Within r²SCAN+U, HgMn3O7 (R-3) is found to have a me* (∥ ab) of 2.1 m_e and a conduction-band effective mass along c of 1.5 m_e. Cs₂RbMgI₅ (Immm) was studied in r²SCAN+rVV10, where its effective mass of electrons along the crystallographic a axis equals 0.34 m_e, its conduction-band effective mass along b equals 0.40 m_e and its conduction-band effective mass along c equals 0.56 m_e. Within r²SCAN+U, Ba2LaCu2CoO7 (Pmmm) is found to have a conduction-band effective mass along b of 0.22 m_e, an effective mass of electrons along the crystallographic a axis of 3.4 m_e and a conduction-band effective mass along c of 16 m_e. Within r²SCAN+U, CaV(AsO₄)₂ (C2/m) is found to have an electron effective mass at 2° from the a axis of 4.7 m_e, a conduction-band effective mass along b of 6.3 m_e and an electron effective mass in a direction tilted 2 degrees from the perpendicular to the ab plane of 19 m_e. Within r²SCAN+rVV10, NiGeS₃ (C2/m) is found to have a conduction-band effective mass along b of 0.44 m_e, an electron effective mass in a direction tilted 7 degrees from the perpendicular to the ab plane of 0.60 m_e and an electron effective mass at 7° from the a axis of 2.8 m_e. ZrB12H12 (C2/c) was studied in r2SCAN, where its conduction-band effective mass along b equals 0.33 m_e and its effective mass of electrons along the crystallographic a axis equals 2.0 m_e. Within r2SCAN, CaCuTi(PO₄)₃ (R3c) is found to have a me* (∥ ab) of 8.3 m_e and a conduction-band effective mass along c of 9.5 m_e. YBiWO₆ (P3̄1c) was studied in r2SCAN, where its me* (∥ ab) equals 0.92 m_e and its conduction-band effective mass along c equals 0.68 m_e. Within r²SCAN+rVV10, CsAmCl₃ (P4/mbm) is found to have a me* (∥ ab) of 0.40 m_e and a conduction-band effective mass along c of 0.37 m_e. Within r2SCAN, K₂NiIO₆ (C2/m) is found to have a conduction-band effective mass along b of 2.8 m_e and a conduction-band effective mass along c of 8.3 m_e. Ba₆W₂ON₆ (R3̄) was studied in r2SCAN, where its me* (∥ ab) equals 1.8 m_e and its conduction-band effective mass along c equals 2.0 m_e. Within r²SCAN+rVV10, K₂NpBr₆ (P3̄1m) is found to have a me* (∥ ab) of 21 m_e and a conduction-band effective mass along c of 20 m_e. Tl₃U₂NpSe₆ (C2/m) was studied in r²SCAN+rVV10, where its effective mass of electrons along the crystallographic a axis equals 0.31 m_e, its conduction-band effective mass along b equals 0.35 m_e and its effective electron mass along c* equals 4.5 m_e. KSi2BO6 (P212121) was studied in r2SCAN, where its effective mass of electrons along the crystallographic a axis equals 0.53 m_e, its conduction-band effective mass along b equals 0.53 m_e and its conduction-band effective mass along c equals 0.54 m_e. Within r²SCAN+rVV10, Fr₂TlTaO₄ (Imm2) is found to have an effective mass of electrons along the crystallographic a axis of 0.57 m_e, a conduction-band effective mass along b of 0.82 m_e and a conduction-band effective mass along c of 2.6 m_e. Ba₃Sc₂F₁₂ (P4/mbm) was studied in r2SCAN, where its me* (∥ ab) equals 16 m_e and its conduction-band effective mass along c equals 11 m_e.